compound & space group & functional & remark & result \\
\hline
CuCaBaO3 & #12 & r²SCAN & - & cell volume 350.2 Å³; number of atoms in the cell 24 \\
Ni3CoScMg & #160 & r²SCAN & - & volume of the conventional unit cell (hexagonal axes, 18 atoms) 238.8 Å³ \\
BiTa4 & #129 & r²SCAN & - & cell volume V 209.1 Å³; number of formula units Z 2 \\
Bi3GaSe6 & R3m & LDA & - & unit cell volume (hexagonal axes, 30 atoms) 760.3 Å³ \\
InKTe2 & #119 & GGA-PBEsol & - & cell volume 283.9 Å³; number of atoms in the cell 8 \\
AuCaLiGe & #216 & GGA-PBE & - & volume of the unit cell 305.4 Å³; number of formula units Z 4; volume per atom 19.09 Å³ \\
TiLa2CaO6 & #12 & r²SCAN & - & unit cell volume (Z = 2) 271.4 Å³ \\
ZrSnO3 & #99 & MACE-MPA-0 (machine-learned potential) & - & cell volume 76.04 Å³; number of atoms in the cell 5 \\
ZrHf2O6 & #164 & r²SCAN & - & unit-cell volume 97.66 Å³; number of formula units Z 1; volume per atom 10.85 Å³ \\
PdMg5Sr & #63 & r²SCAN & - & unit cell volume (Z = 4) 671.2 Å³ \\
Au7CoSi2 & #139 & MACE-MPA-0 (machine-learned potential) & - & cell volume (Z = 2) 353.0 Å³; volume per atom 17.65 Å³ \\
AgPt3Sr4 & #25 & r²SCAN & - & cell volume 218.9 Å³; number of atoms in the cell 8 \\
AgSr & #221 & MACE-MPA-0 (machine-learned potential) & - & volume of the conventional unit cell (Z = 1) 61.96 Å³ \\
MgNbO3 & Pm-3m & LDA & - & cell volume 62.44 Å³; number of atoms in the cell 5 \\
Al3FeZr2 & #194 & r²SCAN & not the ground state; doubtful & unit cell volume (12 atoms) 203.1 Å³ \\
Mn2NbSc & #123 & PET-OMat-S (machine-learned potential) & - & unit cell volume (4 atoms) 61.32 Å³ \\
CuCo3 & #139 & MEAM (force field) & - & cell volume 91.37 Å³; number of atoms in the cell 8 \\
ZnMg4O5 & #87 & MACE-MPA-0 (machine-learned potential) & - & unit cell volume 194.8 Å³; number of formula units Z 2; volume per atom 9.738 Å³ \\
Bi3Nb2Ta & #109 & mBEEF & - & volume of the conventional unit cell 532.7 Å³; number of formula units Z 4 \\
Sn7Cu4S16 & #160 & r2SCAN+rVV10 & - & volume of the unit cell (hexagonal axes, 81 atoms) 1682 Å³; volume per atom 20.77 Å³ \\
Ti2VW & Fm-3m & PET-OMat-S (machine-learned potential) & - & conventional cell volume (16 atoms) 253.1 Å³ \\
Si2GeO6 & #5 & GGA-PBE & - & cell volume 245.8 Å³; number of atoms in the cell 18 \\
cotunnite-type BaF2 & - & r²SCAN & - & unit-cell volume 214.4 Å³; number of formula units Z 4 \\
ordered AlP0.5Sb0.5 & #166 & r²SCAN & - & cell volume (hexagonal axes, 12 atoms) 234.7 Å³; volume per atom 19.56 Å³ \\